Cd2SeS in P3m1, Cd vacancy, site 1b at 1/3 2/3 0.48 by r2SCAN+rVV10 with HSE06 band edges (remark: further charges may be stable) -> PL band width W(300 K) for electron capture by the -1 state 0.32 eV
La3IrO6 in R-3, (21-31) surface by r²SCAN -> surface formation energy 0.9 J m⁻²
potassium gold phosphide (K₅AuP₂) in P6₃/mmc, hexagonal, holes by r2SCAN with spin–orbit coupling (remark: The undoped crystal's own electrons and holes change the coefficient by 10 μV/K or more up to 10¹⁸ per cm³ at 600 K and up to 10¹⁹ at 900 K, and the second set's often at heavier doping and lower temperature too. Those values, of which some even have their sign reversed, hang on the gap, and on giving electrons and holes the same relaxation time. r2SCAN usually makes a gap too narrow. HSE06 gives these bands a gap of 1.23 eV) -> thermoelectric power at 300 K and a carrier density of 1e+18 cm⁻³ 752 μV K⁻¹, thermoelectric power at 300 K and a carrier density of 1e+19 cm⁻³ 554 μV K⁻¹, thermoelectric power at 300 K and a carrier density of 1e+20 cm⁻³ 355 μV K⁻¹, thermoelectric power at 300 K and a carrier density of 1e+21 cm⁻³ 156 μV K⁻¹
intermetallic MoCoNi₃ in Cm, monoclinic by r²SCAN -> size of the Co NMR quadrupolar coupling CQ 22.0 MHz, highest-frequency Co NQR line 4.69 MHz
ZnSiAsP in I2₁2₁2₁, orthorhombic, holes by HSE06 with spin–orbit coupling -> maximum power factor divided by relaxation time at 300 K with a Seebeck coefficient magnitude of at least 100 μV/K 11 ×10¹⁰ W/(m K² s), maximum power factor divided by relaxation time at 600 K with a Seebeck coefficient magnitude of at least 100 μV/K 41 ×10¹⁰ W/(m K² s)
intermetallic BaSrPd₂ in Amm2, orthorhombic by r²SCAN -> real part of the dielectric function at 633 nm 1.6, imaginary permittivity ε″ at 633 nm 9.8
thallium manganese chromium fluoride (Tl₂MnCrF₆) in I4/mmm, tetragonal by r2SCAN+U -> energy above the ground-state hull 25 meV/atom, crystal density 6.81 g cm⁻³, energy of formation including the spin-orbit interaction -2.457 eV atom⁻¹
intermetallic Ti₃NbIr₂ in P4/mmm, tetragonal by r²SCAN -> average volume per atom 16 Å³/atom
O1-NiO₂ in P-3m1, trigonal, Ni 2p3/2 core level by r2SCAN+U -> BE relative to the VBM 857.59 eV
gallium aluminum arsenide (Ga₂AlAs₃) in I-4m2, tetragonal, (001) surface by r²SCAN -> surface formation energy 1.0 J m⁻²
V₃Br₇Cl in P3m1, trigonal by r2SCAN+U+rVV10 -> average volume per atom 26 Å³/atom
Cs3RbMo2O8 in P-3m1 by r²SCAN -> energy above the ground-state hull 1 meV/atom, cohesive energy 4.91 eV atom⁻¹, crystal density 4.22 g cm⁻³
LaNbO4 in I41/a, La vacancy by r2SCAN with HSE06 band edges (remark: further charges may be stable) -> E_ZPL (electron capture, initial charge -2) 4.27 eV, lattice reorganization energy λ (e⁻ capture, initial q = -2) 1.11 eV, mean phonon energy Eph for capture of an electron by the -2 charge state 58 meV, lower limit of the Huang-Rhys parameter for electron capture at q = -2 19.1, classical barrier height Eb for radiationless electron capture at defect charge -2 2.26 eV, vertical emission energy for radiative electron capture by the -2 state 3.17 eV
intermetallic RuIrBi₆ in C2/m, monoclinic by r2SCAN+rVV10 -> average volume per atom 28 Å³/atom
intermetallic NbZnAl in Imma, orthorhombic by r²SCAN -> real part of the dielectric function at 633 nm 5.9, imaginary permittivity ε″ at 633 nm 22
thallium calcium indium chloride (TlCaInCl₆) in P-31c, trigonal by r2SCAN with spin–orbit coupling -> valence-band spin-splitting energy 0.00 meV, VB spin-splitting coefficient α 0.00 eV Å, magnitude of the conduction-band spin splitting 0.00 meV, conduction-band spin-splitting coefficient α 0.00 eV Å
nickel iridium silicide (Ni₃IrSi₄) in Pm, monoclinic, (011) surface, spin-unpolarized by r²SCAN -> surface formation energy 1.7 J m⁻²
Rb₂TiSi₆O₁₅ in Cc, monoclinic by r²SCAN -> incompressibility 41 GPa
palladium selenide (Pd₈Se) in I4/mmm, tetragonal by r²SCAN -> plasma frequency 3.84 eV, root mean square (RMS) electron velocity on the Fermi surface 2.53 ×10⁵ m/s, product of electrical resistivity ρ and carrier mean free path λ 9.55 ×10⁻¹⁶ Ω m², smallest principal plasma frequency 3.66 eV, largest principal plasma frequency 4.18 eV, ρ × λ (best axis) 7.94 ×10⁻¹⁶ Ω m²
intermetallic Ta₂Ru₃Zn in P4/mmm, tetragonal by r²SCAN -> ⟨ε2^inter⟩ (800–2500 nm) 23
intermetallic SrCoGa₅ in P4/mmm, tetragonal by r²SCAN -> spectral width of the hyperbolic regime 0.00 eV, ⟨ε2^inter⟩ (800–2500 nm) 35
MnAsO₄·H₂O in C2/c, monoclinic by r2SCAN+U -> elastic shear modulus 34.1 GPa, Young's modulus of elasticity 86.7 GPa, Poisson ratio (ν) 0.27, crystal density 3.66 g cm⁻³, bulk modulus under hydrostatic loading 58.0 GPa, universal anisotropy index A^U 0.69
C₂H₈MnN₁₀ in P2₁, monoclinic by r2SCAN+rVV10 -> elastic stiffness constant C11 43.3 GPa, elastic stiffness constant C12 18.1 GPa, elastic stiffness constant C13 14.3 GPa, elastic stiffness constant C22 41.6 GPa, elastic stiffness constant C23 14.4 GPa, elastic stiffness constant C33 30.9 GPa
(100)-oriented Bi₂B₈O₁₅ surface in P-1, triclinic, BiB₂O₇ termination above BO, from the bulk band edges by r²SCAN -> surface ionization energy 7.1 eV
indium silicide (InSi₂) in R-3m, rhombohedral by MACE-MPA-0 (machine-learned potential) -> incompressibility 38 GPa
film of AlB2-type YbSi₂ (10-11) on monoclinic Ni₃Sn₄ (100) by r2SCAN+rVV10 -> shortest interfacial contact distance 2.23 angstrom, contact potential across the interface 0.00 eV
ErAlP₂O₈ in I-4m2, tetragonal, lattice fixed to that of ErScP₂O₈ by GGA-PBEsol -> highest spin moment of any atom 2.901 μ_B
BaGeV₂O₈ in C2/m, monoclinic by r²SCAN -> electric field gradient (EFG) Vzz at barium nuclei -15.8 ×10²¹ V/m², asymmetry parameter of the electric field gradient at Ba 0.10, size of the Ba NMR quadrupolar coupling CQ 90.1 MHz, highest-frequency Ba NQR line 45.1 MHz, electric field gradient (EFG) Vzz at germanium nuclei -0.59 ×10²¹ V/m², asymmetry parameter of the electric field gradient at Ge 0.07
Co13Pt3 in P-6m2 by r²SCAN -> Co 3d projected DOS at the Fermi level (states/eV per Co atom) 0.82, Pt 5d projected DOS at the Fermi level (states/eV per Pt atom) 0.29
Rb₂VTeSe₂ in C2/m, monoclinic by r2SCAN+rVV10 shifted to the HSE06 gap -> theoretical absorption threshold measured from the band-gap energy 0.25 eV, direct optical absorption onset E_onset at 10 μm⁻¹ 2.68 eV, coefficient of direct absorption for 589 nm light 0.25 per μm, ideal solar conversion efficiency of a 0.5 micron thick PV cell without phonon-assisted absorption 14.9 %
Sr2AgAuO4 in C2/m, holes by HSE06 with spin–orbit coupling -> thermoelectric power at 900 K and a carrier density of 1e+18 cm⁻³ 768 μV K⁻¹, thermoelectric power at 900 K and a carrier density of 1e+19 cm⁻³ 570 μV K⁻¹, thermoelectric power at 900 K and a carrier density of 1e+20 cm⁻³ 372 μV K⁻¹, thermoelectric power at 900 K and a carrier density of 1e+21 cm⁻³ 179 μV K⁻¹
thallium copper hafnium selenide (TlCuHfSe₃) in Cmcm, orthorhombic, holes by r2SCAN with spin–orbit coupling (remark: The undoped crystal's own electrons and holes change the coefficient by 10 μV/K or more up to 10¹⁸ per cm³ at 600 K and up to 10¹⁹ at 900 K, and the second set's often at heavier doping and lower temperature too. Those values hang on the gap, and on giving electrons and holes the same relaxation time. r2SCAN usually makes a gap too narrow. HSE06 gives these bands a gap of 1.19 eV) -> (S²σ/τ)_max at T = 300 K 7.8 ×10¹⁰ W/(m K² s), (S²σ/τ)_max at T = 600 K 15 ×10¹⁰ W/(m K² s), (S²σ/τ)_max at T = 900 K 21 ×10¹⁰ W/(m K² s)